Q: What does r²SCAN+rVV10 give for BaSb<sub>2</sub>B<sub>2</sub>O<sub>7</sub> (space group R32)?
A: The volume of the conventional unit cell (hexagonal axes, 36 atoms) is 488.5 Å³.

Task: estimate the HSE06+D3 result for SnGeO3 (space group R-3).
Answer: volume of the unit cell (hexagonal axes) 426.0 Å³, number of formula units Z 6 and volume per atom 14.20 Å³

Task: estimate the r²SCAN+rVV10 result for W4NiGaC2 (space group P-6m2).
Answer: volume of the unit cell (8 atoms) 102.2 Å³

Task: estimate the PET-OMat-S (machine-learned potential) result for 19H-silicon carbide (space group P3m1).
Answer: volume of the conventional unit cell (Z = 19) 398.6 Å³

Task: estimate the r2SCAN meta-GGA result for gallium aluminum arsenide (Ga<sub>2</sub>AlAs<sub>3</sub>) (space group I-4m2).
Answer: conventional cell volume (Z = 2) 273.6 Å³

Task: estimate the DFT (PBEsol) result for barium copper chloride (Ba<sub>2</sub>CuCl<sub>6</sub>) (space group I4/mmm).
Answer: volume of the conventional unit cell 436.9 Å³ and number of atoms in the cell 18

Q: What does r²SCAN+rVV10 give for Rb3Np3TiS8 (space group R-3m)?
A: The cell volume (hexagonal axes) is 1281 Å³ and the number of formula units Z is 3.

Task: estimate the PET-MAD-S 1.6 (machine-learned potential) result for CaSb (space group P63/mmc).
Answer: unit cell volume 129.4 Å³ and number of formula units Z 2